DFT results

We ran r2SCAN+rVV10 on GaAlTe3 (space group Pcca) and found that its total spin moment is 0.00 μB/formula unit.
We ran r2SCAN+D4 on NbBr₂F₂ (space group Immm) and found that its total spin moment is 0.00 μB/formula unit.
When K₂VO₃ (space group Cmcm) is calculated with r2SCAN, the total spin moment is 1.00 μB/formula unit.
We ran rVV10 on VWS₃Se (space group P3m1) (remark: another spin order may be lower) and found that its total spin moment is 0.88 μB/formula unit.